DFT results

KNbWO6 (Ima2) by r²SCAN -> density-of-states mass of conduction electrons 8.0 m_0, Nc at 300 K 5.6e+20 cm⁻³, splitting between the lowest and second-lowest conduction bands 0.02 eV, hole mass 3.8 m_0, hole density-of-states effective mass 15 m_0, effective density of states at the valence band edge at 300 K 1.4e+21 cm⁻³
EuGa2Se2S2 (Cccm) by r²SCAN+rVV10 -> density-of-states mass of conduction electrons 0.42 m_0, Nc at 300 K 6.9e+18 cm⁻³, energy separation to the next conduction band of the same spin 0.68 eV, hole density-of-states effective mass 34 m_0, effective density of states at the valence band edge at 300 K 5e+21 cm⁻³, VB1–VB2 splitting in the spin channel of the VBM 0.00 eV
rhombohedral RbCrS2 (R-3m, no. 166) by r²SCAN -> density-of-states mass of conduction electrons 1.3 m_0, Nc at 300 K 3.9e+19 cm⁻³, energy separation to the next conduction band of the same spin 0.58 eV, energy of the opposite-spin conduction band minimum above the CBM 0.25 eV, hole mass 2.2 m_0, hole density-of-states effective mass 4.8 m_0
monoclinic CsVO(SO4)2 (P21/c, no. 14) by r²SCAN -> density-of-states mass of conduction electrons 16 m_0, Nc at 300 K 1.6e+21 cm⁻³, splitting between the lowest and second-lowest conduction bands 0.00 eV, hole density-of-states effective mass 25 m_0, effective density of states at the valence band edge at 300 K 3.1e+21 cm⁻³, splitting of the top two valence bands 0.00 eV
monoclinic CaPtCl6 (C2/c, no. 15) by r²SCAN+rVV10 -> density-of-states mass of conduction electrons 4.1 m_0, Nc at 300 K 2.1e+20 cm⁻³, splitting between the lowest and second-lowest conduction bands 0.06 eV, hole mass 5.6 m_0, hole density-of-states effective mass 5.8 m_0, effective density of states at the valence band edge at 300 K 3.5e+20 cm⁻³
orthorhombic K2TlVO4 (Pmmn, no. 59) by r²SCAN -> density-of-states mass of conduction electrons 2.7 m_0, Nc at 300 K 1.1e+20 cm⁻³, splitting between the lowest and second-lowest conduction bands 0.00 eV, hole mass 3.7 m_0, hole density-of-states effective mass 5.8 m_0, effective density of states at the valence band edge at 300 K 3.5e+20 cm⁻³
orthorhombic SrLaO2Br (Cmcm, no. 63) by r²SCAN -> density-of-states mass of conduction electrons 0.61 m_0, Nc at 300 K 1.2e+19 cm⁻³, splitting between the lowest and second-lowest conduction bands 0.68 eV, hole mass 2.1 m_0, hole density-of-states effective mass 8.5 m_0, effective density of states at the valence band edge at 300 K 6.2e+20 cm⁻³
monoclinic KTlSiS3 (C2/m, no. 12) by r²SCAN+rVV10 -> density-of-states mass of conduction electrons 1.4 m_0, Nc at 300 K 4.2e+19 cm⁻³, splitting between the lowest and second-lowest conduction bands 1.03 eV, hole mass 1.0 m_0, hole density-of-states effective mass 2.2 m_0, effective density of states at the valence band edge at 300 K 8.2e+19 cm⁻³
BeSnCl4 (Pmn21) by r²SCAN+rVV10 -> density-of-states mass of conduction electrons 4.4 m_0, Nc at 300 K 2.3e+20 cm⁻³, splitting between the lowest and second-lowest conduction bands 0.00 eV, hole mass 1.0 m_0, hole density-of-states effective mass 1.7 m_0, effective density of states at the valence band edge at 300 K 5.7e+19 cm⁻³
monoclinic Sr2PbF8 (Cm, no. 8) by r²SCAN -> density-of-states mass of conduction electrons 0.99 m_0, Nc at 300 K 2.5e+19 cm⁻³, hole mass 15 m_0, hole density-of-states effective mass 22 m_0, effective density of states at the valence band edge at 300 K 2.6e+21 cm⁻³, splitting of the top two valence bands 0.00 eV
orthorhombic SbF3 (Imm2, no. 44) by r²SCAN+rVV10 -> density-of-states mass of conduction electrons 2.0 m_0, Nc at 300 K 7.2e+19 cm⁻³, splitting between the lowest and second-lowest conduction bands 1.41 eV, hole mass 3.8 m_0, hole density-of-states effective mass 5.4 m_0, effective density of states at the valence band edge at 300 K 3.2e+20 cm⁻³
orthorhombic BaCa2MgTe4 (Cmcm, no. 63) by r²SCAN+rVV10 -> density-of-states mass of conduction electrons 0.43 m_0, Nc at 300 K 7.1e+18 cm⁻³, splitting between the lowest and second-lowest conduction bands 0.26 eV, hole mass 0.62 m_0, hole density-of-states effective mass 0.78 m_0, effective density of states at the valence band edge at 300 K 1.7e+19 cm⁻³
triclinic NiRhSe6 (P-1, no. 2) by r²SCAN -> density-of-states mass of conduction electrons 2.9 m_0, Nc at 300 K 1.2e+20 cm⁻³, energy separation to the next conduction band of the same spin 0.40 eV, hole mass 2.8 m_0, hole density-of-states effective mass 4.0 m_0, effective density of states at the valence band edge at 300 K 2e+20 cm⁻³
triclinic MnInCr2O6 (P1, no. 1) by r²SCAN+U -> density-of-states mass of conduction electrons 7.1 m_0, Nc at 300 K 4.7e+20 cm⁻³, energy separation to the next conduction band of the same spin 1.45 eV, hole mass 6.4 m_0, hole density-of-states effective mass 8.6 m_0, effective density of states at the valence band edge at 300 K 6.3e+20 cm⁻³
C12H14ClN5O4 (P-1) by r²SCAN+rVV10 -> density-of-states mass of conduction electrons 7.6 m_0, Nc at 300 K 5.2e+20 cm⁻³, splitting between the lowest and second-lowest conduction bands 0.06 eV, hole mass 26 m_0, hole density-of-states effective mass 11 m_0, effective density of states at the valence band edge at 300 K 8.8e+20 cm⁻³
rhombohedral Bi2Ge2Te5 (R3m, no. 160) by r²SCAN+rVV10 -> density-of-states mass of conduction electrons 1.4 m_0, Nc at 300 K 4.2e+19 cm⁻³, splitting between the lowest and second-lowest conduction bands 0.05 eV, hole mass 1.0 m_0, hole density-of-states effective mass 2.2 m_0, effective density of states at the valence band edge at 300 K 8.3e+19 cm⁻³